Q: What does r2SCAN give for Ca2RuCu3Ga4 in P-4m2?
A: The energy above the convex hull is 23 meV/atom, the cohesive energy per atom is 3.71 eV per atom, the electronic DOS g(E$_{F}$) is 0.37 per eV per atom, the band value of the electronic specific heat coefficient is 8.7 mJ/(mol K²) and the density is 6.22 g/cm³.

Task: estimate the r2SCAN result for Cr4SnSe8 in F-43m.
Answer: vibrational contribution to the entropy at 50 K 46 J/(mol K), vibrational contribution to the entropy at 100 K 147 J/(mol K), vibrational contribution to the entropy at 200 K 320 J/(mol K), vibrational contribution to the entropy at 298 K 437 J/(mol K), vibrational contribution to the entropy at 600 K 656 J/(mol K) and vibrational contribution to the entropy at 1000 K 820 J/(mol K)

Task: estimate the r2SCAN result for hexagonal Nb$_{3}$Se$_{4}$ in P6$_{3}$/m, No. 176.
Answer: Δ$_{SC}$ 0.72 meV, relative spread of the superconducting gap 50 %, London magnetic penetration depth 150 nm, coherence length 35 nm, electronic specific heat coefficient γ including electron-phonon enhancement 16 mJ/(K² mol of formula units) and sum of the spin-up and spin-down DOS at the Fermi energy 0.58 per eV per atom
Measurements on it find a Sommerfeld coefficient of 21.42 mJ/(mol K²).

Q: What does r2SCAN give for a-TiZr (atomic ratio Ti:Zr = 50:50) (remark: a learned potential made the glass)?
A: The electronic DOS g(E$_{F}$) is 1.2 per eV per atom and the unrenormalized Sommerfeld coefficient γ is 3.5 ×10⁻⁴ k_B/K per atom.

Task: estimate the r2SCAN result for monoclinic LaSbO$_{4}$ in P2$_{1}$/c, No. 14.
Answer: vibrational contribution to the entropy at 50 K 11.4 J/(mol K), vibrational contribution to the entropy at 100 K 36.0 J/(mol K), vibrational contribution to the entropy at 200 K 85.8 J/(mol K), vibrational contribution to the entropy at 298 K 127.8 J/(mol K), vibrational contribution to the entropy at 600 K 217.8 J/(mol K) and vibrational contribution to the entropy at 1000 K 291.0 J/(mol K)

Q: What does r2SCAN give for orthorhombic Ag$_{5}$RhLa$_{6}$ in Cmmm, No. 65?
A: The energy above the convex hull is 28 meV/atom, the cohesive energy per atom is 3.95 eV per atom, the electronic DOS g(E$_{F}$) is 0.89 per eV per atom, the band value of the electronic specific heat coefficient is 25.1 mJ/(mol K²) and the density is 7.62 g/cm³.

Q: What does PBEsol give for trigonal CuNiSb$_{2}$ in P$\bar{3}$m1, No. 164?
A: The lowest Γ-point phonon frequency excluding acoustic modes (imaginary reported as negative) is 116.8 cm^-1, the linear CTE α$_{avg}$ (300 K) is 13.37 10⁻⁶/K, the linear thermal expansivity normal to the c-axis at 300 K is 12.19 10⁻⁶/K, the α$_{c}$ at 300 K is 15.71 10⁻⁶/K, the Grüneisen coefficient at a temperature of 300 K is 1.942 and the Cp (300 K) is 99.12 J/(mol K).

Task: estimate the r2SCAN result for hexagonal MnV$_{3}$Ta$_{2}$ in P6$_{3}$/mmc, No. 194.
Answer: energy above the convex hull 21 meV/atom, cohesive energy per atom 5.70 eV per atom, electronic DOS g(E$_{F}$) 0.41 per eV per atom, band value of the electronic specific heat coefficient 5.76 mJ/(mol K²), density 10.92 g/cm³ and DFT+SOC formation energy -0.173 eV per atom